First-principles data

compound; space group; system; method; remark; result
As2 B3 In2 Sb3; Imm2, orthorhombic; -; LDA; -; DOS within ~0.2 eV of E_F 0.188 states/eV per atom
rock salt ScSe; Fm-3m, cubic; -2% (001) biaxial strain; WC; -; "DOS within ~0.2 eV of E_F 0.598 states/eV per atom; average band velocity magnitude at E_F 6.560 10⁵ m/s"
Zr3Pt2AuAl3; P-62m; -; SOGGA; -; DOS within ~0.2 eV of E_F 0.505 states/eV per atom
Al2 Pd3 Sn3; R-3m, rhombohedral; -; PBEsol; -; DOS within ~0.2 eV of E_F 0.370 states/eV per atom
Co1 Mo1 Ru4; R3, rhombohedral; (0001) in-plane biaxial strain of +1.6%, no out-of-plane cell relaxation; HSE06; -; "DOS within ~0.2 eV of E_F 0.912 states/eV per atom; strain energy 15.42 meV per atom; average in-plane normal stress (+ tensile, − compressive) 11.27 GPa"
Ag1 Co4 Fe1; Pmm2, orthorhombic; -; PBEsol; -; "DOS within ~0.2 eV of E_F 0.991 states/eV per atom; electron spin polarization in an energy window around E_F -68.85 %; largest on-site spin moment 2.665 μB; E_MAE (easy axis > 0) 0.023 meV per atom; MAE density (easy axis if positive) 0.320 MJ/m³; orbital contribution to the magnetic moment of the most magnetic element 0.065 μB"
Fe3 Ni1; P63/mmc, hexagonal; -; LDA; not the ground state; "DOS within ~0.2 eV of E_F 1.337 states/eV per atom; electron spin polarization in an energy window around E_F -75.96 %; largest on-site spin moment 2.699 μB"
Mg3GeN; Pm-3m; -; HSE06; -; DOS within ~0.2 eV of E_F 0.341 states/eV per atom
3R-NbSe2; R3m; -0.5% biaxial strain in the (0001) plane; r2SCAN+D3(BJ); -; "DOS within ~0.2 eV of E_F 0.898 states/eV per atom; average band velocity magnitude at E_F 2.394 10⁵ m/s; strain energy 0.626 meV per atom; average in-plane normal stress (+ tensile, − compressive) -1.028 GPa"
Ag1 Al4 Co2 Ir1(11-20) slab; R-3m, rhombohedral; slab thickness = 10.4 Å; r2SCAN; -; DOS within ~0.2 eV of E_F 0.532 states/eV per atom
Ag5 Rh1; P4/mmm, tetragonal; -; HSE06; -; "DOS within ~0.2 eV of E_F 0.321 states/eV per atom; electron spin polarization in an energy window around E_F -31.48 %; largest on-site spin moment 1.326 μB"
Co2 Cr3 Fe2; Cm, monoclinic; -; EV93; -; "DOS within ~0.2 eV of E_F 1.105 states/eV per atom; electron spin polarization in an energy window around E_F -12.11 %; largest on-site spin moment 2.298 μB"